compound & space group & method & remark & magnetic moment per formula unit [μB] \\
\hline
PuS & Pm-3m & HSEsol & another spin order may be lower & 5.93 \\
trigonal In$_{4}$CaSrAs$_{4}$ & P$\bar{3}$m1 & r2SCAN & - & 0.00 \\
AcHgH$_{2}$F$_{8}$ & P-1 & r2SCAN & - & 0.00 \\
BaTl$_{3}$ & P6$_{3}$/mmc & revTPSS & - & 0.00 \\
Ru$_{3}$MnO$_{8}$ & C2/m & PBE & another spin order may be lower & 1.77 \\
Pa$_{3}$Sc & Pm-3m & PBE & - & 0.00 \\
Ba$_{2}$LaCu$_{2}$CoO$_{7}$ & Ima2 & r2SCAN & - & 0.19 \\
Li$_{2}$HfN$_{2}$ & P-3m1 & r2SCAN & - & 0.00 \\
ThIr$_{2}$Si$_{2}$ & I4/mmm & PBEsol & - & 0.00 \\
Ba$_{2}$Hg$_{5}$Sn$_{3}$ & Ibam & r²SCAN+rVV10 & - & 0.00 \\
Ta$_{6}$V$_{7}$ & R-3m & r2SCAN & - & 0.00 \\
Co2Ni3Pt3Al4 & Pm & v2-sregTM & another spin order may be lower & 3.48 \\